When monoclinic Hf8C4N3 (C2/m) is calculated with r²SCAN, the shear modulus is 171 GPa, the Young modulus is 414 GPa, the transverse contraction ratio is 0.21, the theoretical density is 13.1 g cm⁻³, the bulk modulus −V(∂P/∂V) is 239 GPa and the universal elastic anisotropy index is 0.00.

When Y3Mg2NbN6 (C2/m) is calculated with r²SCAN, the shear modulus is 121 GPa and the Young modulus is 295 GPa.

When MnP-type IrSi is calculated with PBEsol, the shear modulus is 93 GPa and the Young modulus is 246 GPa.

We ran r²SCAN on orthorhombic Sc2Fe3Ga4 (Fmmm) and found that its shear modulus is 46.8 GPa, its Young modulus is 122 GPa, its transverse contraction ratio is 0.31, its theoretical density is 6.43 g cm⁻³, its bulk modulus −V(∂P/∂V) is 105 GPa and its universal elastic anisotropy index is 2.6.

When monoclinic La6ScIn5 (P2/m) is calculated with r²SCAN, the shear modulus is 20.2 GPa, the Young modulus is 52.6 GPa, the transverse contraction ratio is 0.30, the theoretical density is 6.58 g cm⁻³, the bulk modulus −V(∂P/∂V) is 42.2 GPa and the universal elastic anisotropy index is 1.5.

When tetragonal Ga2BiAs (I-42d) is calculated with r2SCAN+rVV10, the shear modulus is 34.8 GPa, the Young modulus is 86.9 GPa, the transverse contraction ratio is 0.25, the theoretical density is 6.60 g cm⁻³, the bulk modulus −V(∂P/∂V) is 57.3 GPa and the universal elastic anisotropy index is 0.48.

We ran r²SCAN on monoclinic Ag2In8Ga (C2/m) and found that its shear modulus is 9.2 GPa, its Young modulus is 26.0 GPa, its transverse contraction ratio is 0.41, its theoretical density is 7.42 g cm⁻³, its bulk modulus −V(∂P/∂V) is 45.8 GPa and its universal elastic anisotropy index is 2.5.

We ran r2SCAN+rVV10 on tetragonal Rh2NbGa (I4/mmm) and found that its shear modulus is 80 GPa and its Young modulus is 216 GPa.

When Mn5As (Cmmm) is calculated with r²SCAN, the shear modulus is 50.7 GPa, the Young modulus is 124 GPa, the transverse contraction ratio is 0.23, the theoretical density is 6.73 g cm⁻³, the bulk modulus −V(∂P/∂V) is 75.1 GPa and the universal elastic anisotropy index is 0.51.

We ran r²SCAN on tetragonal La2IrCu3Ga4 (P-4m2) and found that its shear modulus is 35.0 GPa, its Young modulus is 94.2 GPa, its transverse contraction ratio is 0.34, its theoretical density is 8.47 g cm⁻³, its bulk modulus −V(∂P/∂V) is 101 GPa and its universal elastic anisotropy index is 0.92.

We ran r²SCAN on monoclinic La2Y3In4 (P21/c) and found that its shear modulus is 31.0 GPa, its Young modulus is 78.2 GPa, its transverse contraction ratio is 0.26, its theoretical density is 6.03 g cm⁻³, its bulk modulus −V(∂P/∂V) is 55.0 GPa and its universal elastic anisotropy index is 0.43.

When Ni3RhGa4 (P4/mmm) is calculated with PBEsol, the shear modulus is 58 GPa and the Young modulus is 156 GPa.

When tetragonal Ag2MnAlS4 (I-4) is calculated with r²SCAN, the shear modulus is 13.6 GPa, the Young modulus is 38.2 GPa, the transverse contraction ratio is 0.40, the theoretical density is 4.11 g cm⁻³, the bulk modulus −V(∂P/∂V) is 65.9 GPa and the universal elastic anisotropy index is 1.1.

When hexagonal Hf6MnIn2 (P-62m) is calculated with r²SCAN, the shear modulus is 55.8 GPa, the Young modulus is 142 GPa, the transverse contraction ratio is 0.27, the theoretical density is 11.8 g cm⁻³, the bulk modulus −V(∂P/∂V) is 105 GPa and the universal elastic anisotropy index is 0.24.

When trigonal Ti4FeAl2O (P-3m1) is calculated with r²SCAN, the shear modulus is 58.9 GPa, the Young modulus is 154 GPa, the transverse contraction ratio is 0.31, the theoretical density is 4.67 g cm⁻³, the bulk modulus −V(∂P/∂V) is 135 GPa and the universal elastic anisotropy index is 0.29.

We ran r2SCAN+rVV10 on tetragonal ThNI (P4/nmm) and found that its shear modulus is 29.1 GPa, its Young modulus is 69.9 GPa, its transverse contraction ratio is 0.20, its theoretical density is 7.92 g cm⁻³, its bulk modulus −V(∂P/∂V) is 26.3 GPa and its universal elastic anisotropy index is 4.3.

When rhombohedral MgTi4S8 (R-3m) is calculated with r²SCAN, the shear modulus is 37.6 GPa, the Young modulus is 90.9 GPa, the transverse contraction ratio is 0.21, the theoretical density is 3.13 g cm⁻³, the bulk modulus −V(∂P/∂V) is 49.3 GPa and the universal elastic anisotropy index is 1.2.

We ran r²SCAN on RhIrPt (P4/nmm) and found that its shear modulus is 141 GPa and its Young modulus is 367 GPa.

When monoclinic Cs2GeO2Se (P21/m) is calculated with r2SCAN+rVV10, the shear modulus is 7 GPa and the Young modulus is 19 GPa.

We ran r²SCAN on Ni8RuTe8 (Fm-3m) and found that its shear modulus is 46.1 GPa, its Young modulus is 119 GPa, its transverse contraction ratio is 0.30, its theoretical density is 7.68 g cm⁻³, its bulk modulus −V(∂P/∂V) is 97.5 GPa and its universal elastic anisotropy index is 0.06.

When rhombohedral CoNi6Ga (R-3m) is calculated with r²SCAN, the shear modulus is 94 GPa and the Young modulus is 247 GPa.

When TmNiGe (Pnma) is calculated with r²SCAN, the shear modulus is 68.2 GPa, the Young modulus is 172 GPa, the transverse contraction ratio is 0.26, the theoretical density is 9.85 g cm⁻³, the bulk modulus −V(∂P/∂V) is 121 GPa and the universal elastic anisotropy index is 0.19.

We ran r2SCAN+rVV10 on hexagonal Ba3AsP2 (P-62m) and found that its shear modulus is 17.7 GPa, its Young modulus is 46.4 GPa, its transverse contraction ratio is 0.31, its theoretical density is 4.46 g cm⁻³, its bulk modulus −V(∂P/∂V) is 39.8 GPa and its universal elastic anisotropy index is 0.13.

When orthorhombic ZnSeO3 (Pnma) is calculated with r²SCAN, the shear modulus is 46.4 GPa, the Young modulus is 119 GPa, the transverse contraction ratio is 0.29, the theoretical density is 5.57 g cm⁻³, the bulk modulus −V(∂P/∂V) is 94.1 GPa and the universal elastic anisotropy index is 0.07. When ZnSeO3 (β) is measured, the density is 4.71 g/cm³.